r²SCAN predicts that a neutral P monovacancy in manganese phosphide Mn$_3$P in I$\bar{4}$ (at the P-rich extreme) has a formation energy before relaxation of 2.92 eV and a change in total magnetization of 1.1 μB.